Calculated properties

RhCu8Zn6 in R-3 / r2SCAN / real relative permittivity (n² − k²) at 633 nm: -12 / optical dielectric constant (imaginary part, 633 nm): 16
TlCrBrCl2 in P4/mmm / r2SCAN+U+rVV10 / real relative permittivity (n² − k²) at 633 nm: 2.3 / optical dielectric constant (imaginary part, 633 nm): 0.21
Tl3Se2S in Immm / r2SCAN+rVV10 / real relative permittivity (n² − k²) at 633 nm: 11 / optical dielectric constant (imaginary part, 633 nm): 14
HfCoCu in Cmcm / r2SCAN / real relative permittivity (n² − k²) at 633 nm: -0.27 / optical dielectric constant (imaginary part, 633 nm): 24
BaZnAl in Cmcm / r2SCAN+rVV10 / real relative permittivity (n² − k²) at 633 nm: -3.3 / optical dielectric constant (imaginary part, 633 nm): 13
Sc4AsSeS2 in P2/m / r2SCAN / real relative permittivity (n² − k²) at 633 nm: -0.02 / optical dielectric constant (imaginary part, 633 nm): 3.7
EuZn2As2 in P-3m1 / r2SCAN / real relative permittivity (n² − k²) at 633 nm: 14 / optical dielectric constant (imaginary part, 633 nm): 4.2
YPt2GeSi in P4/nmm / r2SCAN / real relative permittivity (n² − k²) at 633 nm: -4.8 / optical dielectric constant (imaginary part, 633 nm): 14
Ba2Ag2Al3 in C2/m / r2SCAN / real relative permittivity (n² − k²) at 633 nm: -4.6 / optical dielectric constant (imaginary part, 633 nm): 10
Sr3Au2In in P4/mmm / r2SCAN / real relative permittivity (n² − k²) at 633 nm: -6.8 / optical dielectric constant (imaginary part, 633 nm): 7.0
TiNi4Al3 in P4/mmm / r2SCAN / real relative permittivity (n² − k²) at 633 nm: 7.1 / optical dielectric constant (imaginary part, 633 nm): 17
Ni5Zn2GeB2 in P4/mbm / r2SCAN / real relative permittivity (n² − k²) at 633 nm: -4.2 / optical dielectric constant (imaginary part, 633 nm): 15
NbB3 in C2/c / r2SCAN / real relative permittivity (n² − k²) at 633 nm: -3.4 / optical dielectric constant (imaginary part, 633 nm): 20
Sc6Ag5Ga in Cmmm / r2SCAN / real relative permittivity (n² − k²) at 633 nm: -1.3 / optical dielectric constant (imaginary part, 633 nm): 8.5
PdSnP in P21/c / r2SCAN / real relative permittivity (n² − k²) at 633 nm: 12 / optical dielectric constant (imaginary part, 633 nm): 27
TbFe4P12 in Im-3 / r2SCAN / real relative permittivity (n² − k²) at 633 nm: 23 / optical dielectric constant (imaginary part, 633 nm): 15
VWB2 in Amm2 / r2SCAN / real relative permittivity (n² − k²) at 633 nm: -0.63 / optical dielectric constant (imaginary part, 633 nm): 21
Hg3Ga2I2 in P2/m / r2SCAN+rVV10 / real relative permittivity (n² − k²) at 633 nm: 5.8 / optical dielectric constant (imaginary part, 633 nm): 3.3
TiCuGa in Cmcm / r2SCAN / real relative permittivity (n² − k²) at 633 nm: 5.5 / optical dielectric constant (imaginary part, 633 nm): 26
Mg2Au2Sb in P4/mbm / r2SCAN / real relative permittivity (n² − k²) at 633 nm: -16 / optical dielectric constant (imaginary part, 633 nm): 30
HfTaRu2 in Fm-3m / r2SCAN / real relative permittivity (n² − k²) at 633 nm: 13 / optical dielectric constant (imaginary part, 633 nm): 15
Ni5GeTe2 in I4/mmm / r2SCAN+rVV10 / real relative permittivity (n² − k²) at 633 nm: -8.9 / optical dielectric constant (imaginary part, 633 nm): 22
CaLa3Ru in Pmmm / r2SCAN / real relative permittivity (n² − k²) at 633 nm: -1.9 / optical dielectric constant (imaginary part, 633 nm): 16
TiNb4Al in P21/m / r2SCAN / real relative permittivity (n² − k²) at 633 nm: -8.1 / optical dielectric constant (imaginary part, 633 nm): 24
AgZn4In in F-43m / r2SCAN / real relative permittivity (n² − k²) at 633 nm: -38 / optical dielectric constant (imaginary part, 633 nm): 25
Ti2Zn2C in R-3m / r2SCAN / real relative permittivity (n² − k²) at 633 nm: -8.8 / optical dielectric constant (imaginary part, 633 nm): 26
BaIrAgGa2 in P4/mmm / r2SCAN / real relative permittivity (n² − k²) at 633 nm: 12 / optical dielectric constant (imaginary part, 633 nm): 9.3
V4C3 in Cmmm / r2SCAN / real relative permittivity (n² − k²) at 633 nm: 3.4 / optical dielectric constant (imaginary part, 633 nm): 25
CuMn2O6 in P-31m / r2SCAN+U / real relative permittivity (n² − k²) at 633 nm: 6.7 / optical dielectric constant (imaginary part, 633 nm): 5.7
Ca2Pd3Sn4 in Cmce / r2SCAN / real relative permittivity (n² − k²) at 633 nm: -8.7 / optical dielectric constant (imaginary part, 633 nm): 14
ScHfRh2 in P4/mmm / r2SCAN / real relative permittivity (n² − k²) at 633 nm: -3.1 / optical dielectric constant (imaginary part, 633 nm): 10
Sr3MgZn2 in P4/mmm / r2SCAN / real relative permittivity (n² − k²) at 633 nm: -7.7 / optical dielectric constant (imaginary part, 633 nm): 9.9